Computed values

formula & symmetry & method & remark & result \\
\hline
NiPdCu8In2 & Immm & DFT (PBEsol) & - & cell volume V (Z = 2) 314.1 Å³; volume per atom 13.09 Å³ \\
Ba2PdH4 & Pnma, No. 62 & r2SCAN meta-GGA & - & cell volume V (Z = 4) 473.5 Å³ \\
Ti6AgBi & Amm2 & r2SCAN meta-GGA & - & cell volume V (Z = 2) 290.2 Å³ \\
Sm2Te3O12 & P-3m1, No. 164 & r2SCAN meta-GGA & - & cell volume V (17 atoms) 276.4 Å³ \\
gallium(III) oxide (Ga2O3) & R3m, No. 160 & BEEF-vdW & - & cell volume V (hexagonal axes, 15 atoms) 161.0 Å³ \\
Li3CuS2 & R3m & r2SCAN meta-GGA & - & cell volume V (hexagonal axes) 264.1 Å³; number of atoms in the cell 18; volume per atom 14.67 Å³ \\
La2Cu17 & R-3m, No. 166 & r2SCAN meta-GGA & - & cell volume V (hexagonal axes, 57 atoms) 799.7 Å³ \\
Ti12Al3CdP2 & P-6 & DFT (PBEsol) & - & cell volume V (Z = 1) 289.5 Å³; volume per atom 16.09 Å³ \\
Cd2SnGeAs4 & I-42m, No. 121 & r2SCAN meta-GGA & - & cell volume V 428.7 Å³; number of formula units Z 2; volume per atom 26.80 Å³ \\
YInTeS & R3m, No. 160 & r2SCAN+rVV10 & - & cell volume V (hexagonal axes) 356.9 Å³; number of atoms in the cell 12; volume per atom 29.74 Å³ \\
Ni2AuIn & P4/mmm & optB88-vdW & - & cell volume V 59.37 Å³; number of atoms in the cell 4 \\
Hg2Mo3Te3 & P-6m2, No. 187 & r2SCAN+rVV10 & - & cell volume V 443.2 Å³; number of atoms in the cell 16; volume per atom 27.70 Å³ \\
K3AgCo2Br8 & P-3m1, No. 164 & r2SCAN+U+rVV10 & - & cell volume V (14 atoms) 448.8 Å³ \\
tin ditelluride (SnTe2) & P63mc, No. 186 & rev-vdW-DF2 & - & cell volume V (Z = 2) 188.4 Å³ \\
alpha-AuTi3 & Pm-3m, No. 221 & r2SCAN meta-GGA & - & cell volume V (Z = 1) 66.61 Å³ \\
Cd2AlGaBi2Te2 & Pm, No. 6 & SevenNet-0 (machine-learned potential) & - & cell volume V 282.0 Å³; number of atoms in the cell 8 \\
La5YSb6 & C2/m, No. 12 & DFT (PBEsol) & - & cell volume V (Z = 2) 785.8 Å³ \\
K2CeThSe4 & P2/m & r2SCAN+rVV10 & - & cell volume V 243.5 Å³; number of formula units Z 1; volume per atom 30.44 Å³ \\
Li7TaAs4 & C2/c, No. 15 & DFT (PBEsol) & - & cell volume V (Z = 4) 885.0 Å³ \\
InGa3Sb4 & P-4m2, No. 115 & SCAN & doubtful: the cell isn't fully relaxed & cell volume V 241.2 Å³; number of formula units Z 1 \\
InGa3Al2As6 & P3m1, No. 156 & DFT (PBEsol) & - & cell volume V (12 atoms) 283.6 Å³ \\
TiWO5 & I4mm, No. 107 & LDA+U & - & cell volume V (Z = 2) 243.0 Å³ \\
HfTiSn2S8 & C2/m & DFT (PBEsol) & - & cell volume V (24 atoms) 532.5 Å³ \\
MgHgGe2P4 & I-4 & DFT (PBEsol) & - & cell volume V 351.6 Å³; number of formula units Z 2; volume per atom 21.97 Å³ \\
Ti5MoRh4 & P4/mmm, No. 123 & MACE-MPA-0 (machine-learned potential) & - & cell volume V 151.8 Å³; number of atoms in the cell 10 \\
CoGe2 & C2/m & r2SCAN meta-GGA & - & cell volume V 171.1 Å³; number of atoms in the cell 12 \\
NbRu2Al6 & Fmmm, No. 69 & MACE-MPA-0 (machine-learned potential) & - & cell volume V 524.6 Å³; number of formula units Z 4 \\
LiNbFeSi & F-43m & r2SCAN meta-GGA & - & cell volume V (16 atoms) 193.9 Å³ \\
Y8NbPd7Bi8 & F-43m, No. 216 & r2SCAN meta-GGA & - & cell volume V 2451 Å³; number of formula units Z 4 \\
LiMnC & F-43m & r2SCAN meta-GGA & - & cell volume V (Z = 4) 117.8 Å³ \\
BaPtMnGa & Cm & DFT (PBEsol) & - & cell volume V 189.4 Å³; number of formula units Z 2 \\
cyanospinel potassium tetracyanocadmate & - & optB86b-vdW & - & cell volume V 2104 Å³; number of atoms in the cell 88 \\